Calculated properties

Crystal; Symmetry; Functional; Result
NaRaTiNbO6; F-43m; r2SCAN meta-GGA; "unit cell volume 512.0 Å³; number of atoms in the cell 40"
K4InI3Br2; C2/m; DFT (PBEsol); "volume of the unit cell 788.4 Å³; number of formula units Z 2"
Ti8FeRuPd2; I4/mmm; MACE-MPA-0 (machine-learned potential); conventional cell volume (Z = 2) 372.3 Å³
Ca2ZnSi2O7; P-421m; DFT (PBEsol); "unit cell volume 302.6 Å³; number of formula units Z 2; volume per atom 12.61 Å³"
Pb2CdSnSe4; R-3m; PET-OMat-S (machine-learned potential); unit cell volume (hexagonal axes, Z = 3) 667.3 Å³
PdGeTe3; C2/m; r²SCAN+rVV10; "cell volume 603.8 Å³; number of atoms in the cell 20"
Ca2Co5C4; Fmmm; r2SCAN meta-GGA; "unit cell volume 469.0 Å³; number of atoms in the cell 44; volume per atom 10.66 Å³"
YZnPS; R-3m; DFT-LDA; "volume of the conventional unit cell (hexagonal axes) 489.1 Å³; number of formula units Z 6"
Hf2CoIr3Si4; C222; DFT (PBE); volume of the unit cell (20 atoms) 301.3 Å³
PtPdAl2; Fm-3m; DFT (PBEsol); "volume of the conventional unit cell 227.1 Å³; number of atoms in the cell 16; volume per atom 14.20 Å³"
Nb2VRh; Ama2; r2SCAN meta-GGA; "volume of the conventional unit cell (16 atoms) 254.1 Å³; volume per atom 15.88 Å³"
CsKSe; F-43m; MACE-MPA-0+D3(BJ) (machine-learned potential); "unit cell volume 534.4 Å³; number of atoms in the cell 12"